r²SCAN predicts that N4 Ta1 Ti4 (space group I4/m, no. 87) has a mean phonon frequency (Ti) of 268 cm-1, a mean phonon frequency (Ta) of 146 cm-1 and a mean phonon frequency (N) of 547 cm-1.
r²SCAN predicts that chalcopyrite GaAlAs$_{2}$ has a mean phonon frequency (Ga) of 174 cm-1, a mean phonon frequency (Al) of 305 cm-1 and a mean phonon frequency (As) of 182 cm-1.
r²SCAN predicts that Ca2 O5 Sn1 Zn1 (space group Cmc2$_{1}$, no. 36) has a mean phonon frequency (Ca) of 221 cm-1, a mean phonon frequency (Zn) of 193 cm-1, a mean phonon frequency (Sn) of 205 cm-1 and a mean phonon frequency (O) of 413 cm-1.
r²SCAN predicts that B3 Fe1 Mn1 (space group Cmcm, no. 63) has a mean phonon frequency (Mn) of 224 cm-1, a mean phonon frequency (Fe) of 239 cm-1 and a mean phonon frequency (B) of 613 cm-1.
r2SCAN+rVV10 gives Ba2 In1 La1 S5 (space group Cmc2$_{1}$, no. 36) a mean phonon frequency (Ba) of 89 cm-1, a mean phonon frequency (La) of 114 cm-1, a mean phonon frequency (In) of 114 cm-1 and a mean phonon frequency (S) of 210 cm-1.
r²SCAN predicts that Ba2 Cu3 O5 (space group Immm, no. 71) has a mean phonon frequency of 244 cm-1, a Debye temperature of the mean phonon frequency of 468 K, a widest phonon gap of 0 cm-1, a zero point energy of 45.4 meV/atom and an isochoric specific heat at 298 K of 0.399 J/(g K).
r²SCAN gives Ca1 Ga1 S4 Sc1 (space group Imma, no. 74) a mean phonon frequency (Ca) of 211 cm-1, a mean phonon frequency (Sc) of 198 cm-1, a mean phonon frequency (Ga) of 168 cm-1 and a mean phonon frequency (S) of 234 cm-1.
r²SCAN predicts that B2 O5 Sr1 Zn1 (space group C2, no. 5) has a mean phonon frequency (Sr) of 127 cm-1, a mean phonon frequency (Zn) of 184 cm-1, a mean phonon frequency (B) of 904 cm-1 and a mean phonon frequency (O) of 502 cm-1.
r²SCAN gives B4 Rh1 Y1 (space group Pbam, no. 55) a mean phonon frequency (Y) of 184 cm-1, a mean phonon frequency (Rh) of 190 cm-1 and a mean phonon frequency (B) of 581 cm-1.
r²SCAN predicts that Ir1 O6 Sr4 (space group R$\bar{3}$c, no. 167) has a mean phonon frequency of 270 cm-1, a Debye temperature of the mean phonon frequency of 519 K, a widest phonon gap of 8 cm-1, a zero point energy of 50.3 meV/atom and an isochoric specific heat at 298 K of 0.364 J/(g K).
r²SCAN predicts that As2 Cu1 Ga3 Se2 (space group P$\bar{4}$m2, no. 115) has a mean phonon frequency of 168 cm-1, a Debye temperature of the mean phonon frequency of 322 K, a widest phonon gap of 0 cm-1, a zero point energy of 31.2 meV/atom and an isochoric specific heat at 298 K of 0.323 J/(g K).
r2SCAN+U gives Ba1 Ni2 O7 Sn2 (space group I4/mmm, no. 139) a mean phonon frequency (Ba) of 103 cm-1, a mean phonon frequency (Ni) of 225 cm-1, a mean phonon frequency (Sn) of 219 cm-1 and a mean phonon frequency (O) of 411 cm-1.
r²SCAN predicts that YScCF2 (space group P3m1) has a mean phonon frequency (Y) of 186 cm-1, a mean phonon frequency (Sc) of 225 cm-1, a mean phonon frequency (C) of 483 cm-1 and a mean phonon frequency (F) of 283 cm-1.
r²SCAN predicts that L21 Ni$_{2}$TiIn has a mean phonon frequency (Ni) of 141 cm-1, a mean phonon frequency (Ti) of 212 cm-1 and a mean phonon frequency (In) of 148 cm-1.
r²SCAN gives Ag1 Ba2 O6 Ta1 (space group Fm$\bar{3}$m, no. 225) a mean phonon frequency (Ag) of 189 cm-1, a mean phonon frequency (Ba) of 100 cm-1, a mean phonon frequency (Ta) of 172 cm-1 and a mean phonon frequency (O) of 357 cm-1.
r²SCAN gives Cu2 Ni1 S4 Si1 (space group Fmm2, no. 42) a mean phonon frequency (Cu) of 128 cm-1, a mean phonon frequency (Ni) of 160 cm-1, a mean phonon frequency (Si) of 368 cm-1 and a mean phonon frequency (S) of 286 cm-1.
r²SCAN predicts that Al4 Cu1 In1 S8 (space group R3m, no. 160) has a mean phonon frequency (Cu) of 124 cm-1, a mean phonon frequency (In) of 132 cm-1, a mean phonon frequency (Al) of 279 cm-1 and a mean phonon frequency (S) of 270 cm-1.
r²SCAN gives Al1 Fe1 Rh1 Zr1 (space group F$\bar{4}$3m, no. 216) a mean phonon frequency (Zr) of 199 cm-1, a mean phonon frequency (Fe) of 205 cm-1, a mean phonon frequency (Rh) of 169 cm-1 and a mean phonon frequency (Al) of 281 cm-1.
r2SCAN+rVV10 predicts that Br4 Cl2 Cs2 Se1 (space group I4/mmm, no. 139) has a mean phonon frequency (Cs) of 55 cm-1, a mean phonon frequency (Se) of 178 cm-1, a mean phonon frequency (Br) of 95 cm-1 and a mean phonon frequency (Cl) of 144 cm-1.
r²SCAN predicts that Gd2 O9 W2 (space group P$\bar{1}$, no. 2) has a mean phonon frequency (Gd) of 122 cm-1, a mean phonon frequency (W) of 204 cm-1 and a mean phonon frequency (O) of 457 cm-1.
r²SCAN predicts that pseudobrookite Sc$_{2}$TiO$_{5}$ has a mean phonon frequency (Sc) of 297 cm-1, a mean phonon frequency (Ti) of 304 cm-1 and a mean phonon frequency (O) of 433 cm-1.
r²SCAN predicts that S4 Sc2 Sr1 (space group Pnma, no. 62) has a mean phonon frequency (Sr) of 116 cm-1, a mean phonon frequency (Sc) of 207 cm-1 and a mean phonon frequency (S) of 232 cm-1.
r2SCAN+rVV10 gives copper metagermanate (CuGeO$_{3}$) (space group C2/m, no. 12) a mean phonon frequency (Cu) of 206 cm-1, a mean phonon frequency (Ge) of 287 cm-1 and a mean phonon frequency (O) of 490 cm-1.
r²SCAN predicts that Al2 Ca3 O18 Se6 (space group R$\bar{3}$c, no. 167) has a mean phonon frequency (Ca) of 197 cm-1, a mean phonon frequency (Al) of 399 cm-1, a mean phonon frequency (Se) of 263 cm-1 and a mean phonon frequency (O) of 453 cm-1.
r2SCAN+rVV10 gives Ba2 F2 Se1 (space group I4/mmm, no. 139) a mean phonon frequency (Ba) of 100 cm-1, a mean phonon frequency (Se) of 103 cm-1 and a mean phonon frequency (F) of 239 cm-1.
r2SCAN+rVV10 gives GaGeSe (space group R-3m) a mean phonon frequency (Ga) of 169 cm-1, a mean phonon frequency (Ge) of 202 cm-1 and a mean phonon frequency (Se) of 145 cm-1.
r²SCAN gives orthorhombic Nd$_{2}$TiO$_{5}$ a mean phonon frequency (Nd) of 141 cm-1, a mean phonon frequency (Ti) of 354 cm-1 and a mean phonon frequency (O) of 410 cm-1.